Computed values

r2SCAN run on Al7LiO48Ta16 (space group Fmmm) (remark: the magnetic order is undecided) finished: net magnetic moment = 0.00 μB per formula unit